Calculations on TiCuZnSn [Pmmm] with optB88-vdW yield a volume of the conventional unit cell of 65.16 Å³ and a number of atoms in the cell of 4.